Simulation summary

Formula, Space group, Functional, Result
CdZrN2, P3m1, r²SCAN+D4, magnetic moment 0.00 μB/formula unit
trigonal Nb5VC3, "P31m, #157", DFT (r2SCAN), total magnetic moment 0.00 μB/formula unit